First-principles data

Ca2BN2H [Pnma], (001) surface, ending in Ca over N / r²SCAN / surface energy per unit area 0.86 J/m^2
Ag2BaS4Sn [I222, No. 23], (011)-oriented surface / r²SCAN / surface energy per unit area 0.42 J/m^2
Al2Ru [I4/mmm, No. 139], (101)-oriented surface, 8.8 Å thick / r²SCAN / surface energy per unit area 2.48 J/m^2
Mn4NbSb2Ti [P4/mmm, No. 123], (001)-oriented surface / r²SCAN / surface energy per unit area 1.18 J/m^2
defect chalcopyrite Ga2Te4Zn [I-4, No. 82], (100)-oriented surface, top layer 2 Te, then ZnGa2 / r2SCAN+rVV10 / surface energy per unit area 0.55 J/m^2
Cr2Mn [P-3m1, No. 164], (10-10)-oriented surface / r2SCAN+rVV10 / surface energy per unit area 2.22 J/m^2
Ge2N2Sn [Cmc21, No. 36], (100)-oriented surface / r²SCAN / surface energy per unit area 0.89 J/m^2
CGeTi2 MAX phase, (0001)-oriented surface / r²SCAN / surface energy per unit area 2.63 J/m^2
In3Rb2 [I4/mmm, No. 139], (102)-oriented surface, top layer RbIn2, then Rb2In2 / r²SCAN / surface energy per unit area 0.28 J/m^2
B19 MoPt, (001)-oriented surface / r²SCAN / surface energy per unit area 2.38 J/m^2
As2O8Sr3 [R-3m, No. 166], (0001)-oriented surface, top layer Sr, then 3 O / r²SCAN / surface energy per unit area 0.69 J/m^2
Ba5GaZn4 [P4/mmm, No. 123], (110)-oriented surface, 5.6 Å thick / PET-MAD-S 1.6 (machine-learned potential) / surface energy per unit area 0.44 J/m^2
Bi2CaO5 [Cmcm, No. 63], (001)-oriented surface, top layer a half-occupied layer of CaO, then O / r²SCAN / surface energy per unit area 0.39 J/m^2
In3GaTe4 [I-42m], (110) surface / r²SCAN (remark: may be polar) / surface energy per unit area 0.33 J/m^2
Y3InO6 [R-3], (12-32) surface / r²SCAN / surface energy per unit area 1.47 J/m^2
InLaPd2 [P63/mmc, No. 194], (10-10)-oriented surface, top layer a half-occupied layer of In, then LaPd2 / r²SCAN / surface energy per unit area 1.17 J/m^2
Ge5Te6 [R-3m, No. 166], (0001)-oriented surface / r2SCAN+rVV10 / surface energy per unit area 0.18 J/m^2
BW2 [I4/mcm, No. 140], (312)-oriented surface / r²SCAN / surface energy per unit area 3.51 J/m^2
LuTiTaO6 [P21/c], (10-1) surface / r²SCAN / surface energy per unit area 1.36 J/m^2
AcCuTe2 [P21/c, No. 14], (111)-oriented surface / r2SCAN+rVV10 / surface energy per unit area 0.51 J/m^2
Cu2P7 [C2/m, No. 12], (11-2)-oriented surface / r²SCAN / surface energy per unit area 0.61 J/m^2
CdSb4Zn [P41, No. 76], (103)-oriented surface / r²SCAN (remark: may be polar) / surface energy per unit area 0.41 J/m^2
Hf5Si3 [P63/mcm, No. 193], (10-11)-oriented surface, top layer a half-occupied layer of Hf, then Si / r²SCAN / surface energy per unit area 2.20 J/m^2
K2PrS4Sb [Cm, No. 8], (11-3)-oriented surface / r2SCAN+rVV10 / surface energy per unit area 0.40 J/m^2
Cs2TlBr5 [Pnma], (101) surface, ending in 2 Br over Cs, TlBr (out of CsTlBr), Cs (out of CsTlBr), Br and 2 Br / r2SCAN+rVV10 / surface energy per unit area 0.21 J/m^2
SnPo [R3m], (01-12) surface / r2SCAN+rVV10 / surface energy per unit area 0.33 J/m^2
CaPd2Sc [Fm-3m, No. 225], (331)-oriented surface / r²SCAN / surface energy per unit area 0.99 J/m^2
Heusler Ni2NbGa [Fm-3m], (111) surface, ending in half a plane of Ga over Ni / r²SCAN / surface energy per unit area 2.02 J/m^2
Br2Mg [P-3m1, No. 164], (10-10)-oriented surface, top layer Br, then Mg / r2SCAN+rVV10 / surface energy per unit area 0.35 J/m^2
HfO5Te [C2/c, No. 15], (001)-oriented surface / r²SCAN / surface energy per unit area 1.21 J/m^2
CdDy6O12Ti [Cm, No. 8], (22-1)-oriented surface / r²SCAN / surface energy per unit area 1.09 J/m^2
CdI4Pb [P21/c, No. 14], (001)-oriented surface / r2SCAN+rVV10 / surface energy per unit area 0.17 J/m^2